Computed values

[r2SCAN] cubic zirconium(II) oxide: conventional cell volume (Z = 4) = 95.76 Å³
[r2SCAN] HgZn(SeCN)4 [I-4]: cell volume = 623.3 Å³, number of formula units Z = 2
[MACE-MPA-0 (machine-learned potential)] In₃GaSbAs₃ [R3m]: unit cell volume (hexagonal axes) = 713.7 Å³, number of formula units Z = 3, volume per atom = 29.74 Å³
[LDA] FeS (iron monosulfide) [P6₃/mmc]: cell volume = 46.04 Å³, number of formula units Z = 2
[r2SCAN] Zr₃N₂ [R-3c]: volume of the unit cell (hexagonal axes, Z = 6) = 434.2 Å³
[r2SCAN+rVV10] beta-In2Se3 [R-3m]: conventional cell volume (hexagonal axes) = 381.3 Å³, number of formula units Z = 3
[WC] YSc₂InN [P4/mmm]: unit cell volume = 93.60 Å³, number of atoms in the cell = 5
[r2SCAN+rVV10] CuS [F-43m]: cell volume = 136.2 Å³, number of formula units Z = 4, volume per atom = 17.02 Å³